First-principles data

When SrAl2Si2 [P-3m1, No. 164] is calculated with HSE06+SOC, the S (undoped, 300 K) is -48 μV/K, the S (undoped, 600 K) is -61 μV/K and the S (undoped, 900 K) is -67 μV/K.
When KGaSe2 [C2/c, No. 15] (+2.4% biaxial strain in the (001) plane) is calculated with DFT-PBEsol (remark: without LO-TO splitting), the ω_max(Γ) is 280 cm-1.
When YBi3Ti3O12 [Pc] is calculated with r2SCAN+SOC, the valence-band spin splitting is 4 meV, the conduction-band spin splitting is 40 meV and the conduction-band spin-splitting coefficient α is 0.50 eV Å.
When a native lutetium interstitial (Lu_i) in M-type LuTaO4 is calculated with r2SCAN with HSE06 band edges, the charge-state transition level (3+/2+) referenced to the VBM is 3.80 eV, the charge-state transition level (3+/2+) under the CBM is 1.92 eV, the charge-state transition level (2+/+) referenced to the VBM is 4.14 eV, the charge-state transition level (2+/+) under the CBM is 1.58 eV, the charge-state transition level (+/0) referenced to the VBM is 4.72 eV and the charge-state transition level (+/0) under the CBM is 1.00 eV.
We ran r2SCAN+rVV10 on CrRu2Rh6 [C2/m] (+1.2% biaxial strain in the (001) plane) and found that its calculated E_g is 0.0 eV.
We ran r2SCAN+rVV10 on Na2CdPdCl6 [P1] and found that its cell volume per atom is 24 Å³/atom.
We ran r2SCAN with HSE06 band edges on a barium vacancy (V_Ba) in BaCuSeF [P4/nmm, No. 129] (in the growth that favours it most) (remark: further charges may be stable) and found that its charge-state -2 formation energy (E_F at the VB maximum) is 2.27 eV.
When Rb3Au3Sb2 [R-3m, No. 166] is calculated with r2SCAN+SOC (remark: The undoped crystal's own electrons and holes change the coefficient by 10 μV/K or more up to 10¹⁸ per cm³ at 900 K, and the second set's often at heavier doping and lower temperature too. Those values hang on the gap, and on giving electrons and holes the same relaxation time. r2SCAN usually makes a gap too narrow. HSE06 gives these bands a gap of 1.46 eV), the intrinsic S at T = 900 K (DOS scattering model) is -645 μV/K.